Simulation summary

crystal, symmetry, case, experiment, theory, remark, result
GaAl₄AsSb₄, R3m, -3% equibiaxial strain in (0001), -, r²SCAN, -, energy difference ΔE with respect to the unstrained lattice 20.87 meV atom⁻¹; mean in-plane stress σ_∥ (positive = tensile) -4.137 GPa
Ca₂Ni₇, R3̄m, -, -, r²SCAN, the magnetic order is undecided, net spin moment 0.33 μB per atom
Ba2CaS3, Immm, -, -, r²SCAN, -, min. optical phonon freq. at Γ (imag. as negative) 63.69 cm-1; average high-frequency dielectric constant 4.485; polarization-averaged long-wavelength refractive index 2.118
Y₃C₄, P4/mnc, temperature: 600 K, -, r²SCAN, -, upper cut-off frequency enclosing 50% of the integrated spectral thermal conductivity κ(ω) for 100 nm grains 66 cm-1; upper cut-off frequency enclosing 90% of the integrated spectral thermal conductivity κ(ω) for 100 nm grains 197 cm-1
Na₃AgGeTe₄, P4̄3n, (210) facet, -, r²SCAN+rVV10, perhaps lowered by a distortion, surface energy σ 0.31 J/m^2
Na2CdSnS4, C2, -, -, vdW-DF3-opt2, -, formation energy from the elements -0.81 eV atom⁻¹
Cu₃Ag, C2/c, -, -, r²SCAN, -, average Bader volume per Cu atom 12.1 Å³; average Bader volume per Ag atom 15.5 Å³
Pb₄Zr₃TiO₁₂, P1, -, -, r²SCAN, -, mean onsite force constant of the lead atoms 93 N/m; mean onsite force constant of the zirconium atoms 337 N/m; mean onsite force constant of the titanium atoms 311 N/m; mean onsite force constant of the oxygen atoms 158 N/m
TaFe₅Al₄, P4/mmm, -, -, r²SCAN, -, average Bader charge of Ta 0.92 e; average Bader charge of Fe -1.38 e; average Bader charge of Al 1.50 e
NbSiAs, P4/nmm, -, -, HSE06 with spin–orbit coupling, -, ratio of a-axis electrical conductivity to relaxation time at room temperature without doping 92 ×10¹⁸ per Ω m s; ratio of a-axis electrical conductivity to relaxation time at 600 K without doping 100 ×10¹⁸ per Ω m s; ratio of a-axis electrical conductivity to relaxation time at 900 K without doping 110 ×10¹⁸ per Ω m s; undoped conductivity σ along lattice vector c divided by scattering time τ at room temperature 67 ×10¹⁸ per Ω m s; undoped conductivity σ along lattice vector c divided by scattering time τ at 600 K 79 ×10¹⁸ per Ω m s; undoped conductivity σ along lattice vector c divided by scattering time τ at 900 K 88 ×10¹⁸ per Ω m s
β-Ge₃N₄, P6₃/m, "germanium-on-nitrogen antisite, Wyck. 6h, x/a = 0.33, y/b = 0.3, z/c = 0.25, μ_i fixed by equilibrium with the decomposition phases", -, r²SCAN with HSE06 band edges, further charges may be stable, formation energy at the VBM for charge state +1 3.57 eV; formation energy at the VBM for charge state 0 4.70 eV
CaPtSn2, P21/m, -, -, r²SCAN, -, wavelength of the reflectance dip 650 nm; reflectivity at the dip wavelength 43 %
YAgMo₂O₈, C2/m, -, -, r²SCAN, -, hole effective mass at 14 degrees from the direction perpendicular to the bc plane 1.0 mₑ; effective hole mass along a direction tilted 14° from the c axis 5.5 mₑ
Ca₃Ag₂In, Cmmm, -, -, r²SCAN, -, K_0 40 GPa
LaAgZn, C2/m, -, -, r²SCAN, -, R(450 nm) 52 %; R(550 nm) 64 %; R(633 nm) 67 %; R(650 nm) 67 %
α-SnS, -, at 4 GPa, "SnS (herzenbergite, Pnma) at ambient pressure: band gap 1.1 eV (indirect)", GGA-PBEsol, doubtful: the gap is so narrow that the bands may be crossed or inverted, theoretical energy gap 0.12 eV
A-type La₂O₃, -, hafnium-germanium pair (Hf(La)–Ge(La)), -, HSE, the host may rearrange around Ge_La–Hf_La(-2), E_b for (Ge(La)–Hf(La))²⁻ from Ge(La)³⁻ + Hf(La)⁺ (isolated defects minus complex) 0.80 eV
AgHg2O2(NO3), Pnma, -, -, r²SCAN+rVV10, -, average Bader charge of Ag 0.69 e; average Bader charge of Hg 1.01 e; average Bader charge of N 0.90 e; average Bader charge of O -0.72 e
CuInTiTe₃, Cmcm, -, -, r²SCAN+rVV10, -, bulk modulus −V(∂P/∂V) 37.0 GPa
monoclinic HfO2, P21/c, Sc on Hf's site next to Sr on Hf's site, -, r²SCAN, the host may rearrange around Sc_Hf–Sr_Hf(-1); the host may rearrange around Sr_Hf(0), E_b for (Sc(Hf)–Sr(Hf))⁻ from Sc(Hf)⁻ + Sr(Hf)⁰ (isolated defects minus complex) 0.58 eV
ordered Ge₀.₇₅Si₀.₂₅, P2₁/m, -, -, r²SCAN, -, cell length a 6.524 Å; b 3.952 Å; c lattice constant 6.835 Å; density 4.636 g/cm^3; mean nearest-neighbour (NN) spacing 2.411 Å; lattice parameter β (conventional cell) 90.01 degrees
Ca₅Ir₂Bi, I4/mcm, 193Ir Mössbauer parameters, -, r²SCAN, -, Ir Mössbauer isomer shift with respect to iridium metal 2.02 mm/s
C₂₆H₂₆S₂, P1̄, -, -, r²SCAN+rVV10 shifted to the HSE06 gap, -, static refractive index n(0) 1.92; optical dielectric constant 3.69; n at 589 nm 2.03; double refraction at long wavelengths 0.579; Δn at 589 nm 0.748; reciprocal dispersive power 8.9
Cr2RhPuO8, Cmmm, -, -, HSE, -, size of the largest magnetic moment inside any plutonium atomic sphere 2.46 μ_B; size of the largest magnetic moment inside any chromium atomic sphere 2.34 μ_B; size of the largest magnetic moment inside any rhodium atomic sphere 0.36 μ_B; size of the largest magnetic moment inside any oxygen atomic sphere 0.20 μ_B
MgYCuP₂, P3m1, -, -, HSE, doubtful: it includes the strain energy of another functional's geometry, formation energy from the elements -1.07 eV atom⁻¹
CrPd₈Pt₂, C2/m, -, -, r²SCAN, -, Cr magnetic moment 3.21 μ_B; Pt magnetic moment -0.25 μ_B
PbGeTe₂, R3̄m, -, -, r²SCAN shifted to the HSE06 gap with spin–orbit coupling, -, static refractive index n(0) 7.02; optical dielectric constant 49.3; n at 589 nm 4.07; double refraction at long wavelengths 0.564; Δn at 589 nm 0.001; photon energy at which the direct absorption coefficient reaches 1 μm⁻¹ 0.33 eV
NaAgCdSnO4, I-4, -, -, HSE, -, theoretical energy gap 1.67 eV
K₃Mg₂CoF₉, P3̄m1, -, -, r²SCAN+U, -, Co magnetic moment 2.65 μ_B
Ba₂MnUO₆, Fm3̄m, "(210) facet, outermost layer O (out of MnUO₄), subsurface Ba₂O (out of Ba₂O₂) and MnUO₄ and, on the other side, outermost layer O (out of Ba₂O₂), subsurface MnUO₃ (out of MnUO₄) and Ba₂O₂", -, r²SCAN+U, -, average surface formation energy 0.92 J/m^2; filled surface-state position with respect to the VB maximum 0.27 eV; directionally averaged mean tensile surface stress f 0.9 N/m
Li₂ScIO₆, R3, "oxygen-site vacancy, 9b (0.05, 0.68, 0.29), μ_i set by the competing phases the host would decompose into", -, r²SCAN with HSE06 band edges, further charges may be stable, formation energy at the VBM for charge state +2 -1.65 eV; formation energy at the VBM for charge state +1 0.31 eV; formation energy at the VBM for charge state 0 2.46 eV
Na₂SiGeH₆, Pm, -, -, GGA-PBEsol, -, min. optical phonon freq. at Γ (imag. as negative) 65.01 cm-1; average high-frequency dielectric constant 4.868; polarization-averaged long-wavelength refractive index 2.206